Computed values

| Compound | Theory | Remark | Result |
|---|---|---|---|
| amorphous Ga24In6.2W6.2O63.7 | r2SCAN with HSE06's shift | a learned potential made the glass | calculated Eg (Tauc) 3.921 eV; refractive index n at λ = 633 nm 1.921 |
| amorphous Al30Hf9O57.4N3.7 | r2SCAN with HSE06's shift | a learned potential made the glass | calculated Eg (Tauc) 5.306 eV; refractive index n at λ = 633 nm 1.823 |
| amorphous Si18.8Al10.1B7.2O63.8 | r2SCAN with HSE06's shift | a learned potential made the glass | calculated Eg (Tauc) 6.98 eV; refractive index n at λ = 633 nm 1.522 |
| amorphous Ta79Nb21 oxide | r2SCAN with HSE06's shift | a learned potential made the glass | calculated Eg (Tauc) 4.507 eV; refractive index n at λ = 633 nm 2.110 |
| amorphous arsenic-selenium (39 at.% As and 61 at.% Se) | r2SCAN with HSE06's shift | a learned potential made the glass; this method failed a lab check: Tauc gap, between like materials | calculated Eg (Tauc) 1.535 eV |
| amorphous Hf28.3Mg12.1O41.1N18.5 | r2SCAN with HSE06's shift | a learned potential made the glass | calculated Eg (Tauc) 3.856 eV; refractive index n at λ = 633 nm 2.203 |
| amorphous Bi22.5Al13.2Nb3.1O61.2 | r2SCAN with HSE06's shift | a learned potential made the glass | calculated Eg (Tauc) 3.572 eV; refractive index n at λ = 633 nm 2.197 |
| amorphous Si25.1Al8.5Mg1.8O64.7 | r2SCAN with HSE06's shift | a learned potential made the glass | calculated Eg (Tauc) 6.628 eV; refractive index n at λ = 633 nm 1.510 |
| amorphous Al20.3Hf8.5Nb6.8O64.4 | r2SCAN with HSE06's shift | a learned potential made the glass | calculated Eg (Tauc) 4.395 eV; refractive index n at λ = 633 nm 1.923 |
| amorphous Ta39Zr33Hf28 oxide | r2SCAN with HSE06's shift | a learned potential made the glass | calculated Eg (Tauc) 4.889 eV; refractive index n at λ = 633 nm 2.143 |
| amorphous indium-arsenic-tellurium (12 at.% In, 26 at.% As and 62 at.% Te) | r2SCAN with HSE06's shift | a learned potential made the glass; this method failed a lab check: Tauc gap, between like materials | calculated Eg (Tauc) 0.725 eV |
| amorphous germanium-arsenic-selenium-sulfur (11 at.% Ge, 18 at.% As, 29 at.% Se and 42 at.% S) | r2SCAN with HSE06's shift | a learned potential made the glass; this method failed a lab check: Tauc gap, between like materials | calculated Eg (Tauc) 2.027 eV |
| amorphous Si20.7Ca6.2B5.1Ti4.3O63.8 | r2SCAN with HSE06's shift | a learned potential made the glass | calculated Eg (Tauc) 4.63 eV; refractive index n at λ = 633 nm 1.636 |
| amorphous germanium-antimony-selenium (28 at.% Ge, 39 at.% Sb and 33 at.% Se) | r2SCAN with HSE06's shift | a learned potential made the glass; this method failed a lab check: Tauc gap, between like materials | calculated Eg (Tauc) 0.444 eV |
| amorphous Sb16Ge14Se53Te17 | r2SCAN with HSE06's shift | a learned potential made the glass; this method failed a lab check: Tauc gap, between like materials | calculated Eg (Tauc) 1.167 eV |
| amorphous As33Te67 | r2SCAN with HSE06's shift | a learned potential made the glass; this method failed a lab check: Tauc gap, between like materials | calculated Eg (Tauc) 0.712 eV |
| amorphous Nb21.7Ti3.6Bi2.7Zr2.1O69.8 | r2SCAN with HSE06's shift | a learned potential made the glass | calculated Eg (Tauc) 4.202 eV; refractive index n at λ = 633 nm 2.189 |
| amorphous tin-germanium-selenium (13 at.% Sn, 49 at.% Ge and 38 at.% Se) | r2SCAN with HSE06's shift | a learned potential made the glass; this method failed a lab check: Tauc gap, between like materials | calculated Eg (Tauc) 0.589 eV |
| amorphous Hf25.9Zr4.4Lu1.7Si1.7O66.4 | r2SCAN with HSE06's shift | a learned potential made the glass | calculated Eg (Tauc) 5.391 eV; refractive index n at λ = 633 nm 2.079 |
| amorphous Si79B21 oxynitride with 71% N | r2SCAN with HSE06's shift | a learned potential made the glass | calculated Eg (Tauc) 4.59 eV; refractive index n at λ = 633 nm 1.867 |
| amorphous germanium-selenium-sulfur (42 at.% Ge, 25 at.% Se and 33 at.% S) | r2SCAN with HSE06's shift | a learned potential made the glass; this method failed a lab check: Tauc gap, between like materials | calculated Eg (Tauc) 1.466 eV |
| amorphous In17.8Sn14.2Si4.4O63.7 | r2SCAN with HSE06's shift | a learned potential made the glass | calculated Eg (Tauc) 2.453 eV; refractive index n at λ = 633 nm 2.014 |
| amorphous Hf46Zr40Al14 oxide | r2SCAN with HSE06's shift | a learned potential made the glass | calculated Eg (Tauc) 5.242 eV; refractive index n at λ = 633 nm 2.115 |
| amorphous gallium-germanium-tellurium (7 at.% Ga, 13 at.% Ge and 80 at.% Te) | r2SCAN with HSE06's shift | a learned potential made the glass; this method failed a lab check: Tauc gap, between like materials | calculated Eg (Tauc) 0.744 eV |